According to r2SCAN, TiYN2 [R-3m, rhombohedral] has a conventional cell volume (hexagonal axes) of 140.6 Å³ and a number of atoms in the cell of 12. At the PBE level, parawollastonite-type CdSiO3 shows a conventional cell volume (60 atoms) of 793.8 Å³. At the PBE level, MnNaF4 [P2_1/c, monoclinic] shows a conventional cell volume (Z = 2) of 163.9 Å³. At the r2SCAN+rVV10 level, Dy3Se2 [R-3m, rhombohedral] shows a cell volume V (hexagonal axes) of 386.2 Å³ and a number of formula units Z of 3.